First-principles data

| Compound | Space group | Method | Result |
|---|---|---|---|
| GeHfNi | Pnma | r²SCAN+rVV10 | cell volume 179.8 Å³; number of atoms in the cell 12 |
| tantalum monosulfide (TaS) | P63/mmc | DFT-LDA | cell volume (4 atoms) 58.72 Å³; volume per atom 14.68 Å³ |
| CMoNTa | P-6m2 | PET-MAD-S 1.6 (machine-learned potential) | cell volume 86.37 Å³; number of atoms in the cell 8 |
| AsCuGa2Ni5Zn | R3m | r²SCAN+rVV10 | cell volume (hexagonal axes, Z = 3) 347.7 Å³ |
| As2Cu | Pnnm | DFT-LDA | cell volume 104.3 Å³; number of atoms in the cell 6; volume per atom 17.38 Å³ |
| sodium bismuth sulfide (NaBiS2) | R-3m | PBE+D3 | cell volume (hexagonal axes) 291.1 Å³; number of atoms in the cell 12; volume per atom 24.26 Å³ |
| LiMgSi | F-43m | DFT (PBEsol) | cell volume (12 atoms) 239.8 Å³; volume per atom 19.98 Å³ |
| Ca2ZrSnO6 | P4/mmm | DFT (PBEsol) | cell volume (Z = 1) 134.0 Å³ |
| WNbSi4 | Cmmm | PET-OMAD-S (machine-learned potential) | cell volume (12 atoms) 166.5 Å³; volume per atom 13.87 Å³ |
| TaTe3 | P21/m | r²SCAN+rVV10 | cell volume 226.2 Å³; number of formula units Z 2 |
| Fe2Ga5InTi8 | I4/mmm | r²SCAN+rVV10 | cell volume 484.4 Å³; number of formula units Z 2 |
| SrAl2TiO6 | R32 | r2SCAN meta-GGA | cell volume (hexagonal axes) 302.1 Å³; number of atoms in the cell 30; volume per atom 10.07 Å³ |
| AgIn2Pt | P4/mmm | r²SCAN+SOC | cell volume 75.42 Å³; number of formula units Z 1 |
| AgPd7 | Fm-3m | PET-OMAD-S (machine-learned potential) | cell volume 471.5 Å³; number of atoms in the cell 32 |
| lithium hexafluorogermanate (Li2GeF6) | Fm-3m | HSE06 hybrid DFT | cell volume (Z = 4) 430.6 Å³ |
| AgBe35O36 | Cm | r2SCAN meta-GGA | cell volume (Z = 2) 1017 Å³; volume per atom 7.060 Å³ |
| As3P2SbSc6 | C2/m | HSE06 hybrid DFT | cell volume 495.0 Å³; number of atoms in the cell 24 |
| rock-salt tin antimonide | Fm-3m | r2SCAN meta-GGA | cell volume 231.4 Å³; number of atoms in the cell 8; volume per atom 28.93 Å³ |
| Co4NiRh | Cm | DFT (PBE) | cell volume (12 atoms) 138.4 Å³ |
| Mo2W | Cmme | DFT (PBEsol) | cell volume (Z = 4) 185.4 Å³ |
| magnesium silicon nitride (MgSiN2) | R-3m | SevenNet-l3i5 (machine-learned potential) | cell volume (hexagonal axes, 12 atoms) 103.6 Å³ |
| HfI6Li2 | R-3 | HSE06+D3 | cell volume (hexagonal axes) 944.0 Å³; number of atoms in the cell 27 |
| Fe6HfSn6 | P6/mmm | r2SCAN meta-GGA | cell volume (13 atoms) 221.5 Å³ |
| ISbZn2 | Pna21 | r2SCAN meta-GGA | cell volume 497.3 Å³; number of formula units Z 4 |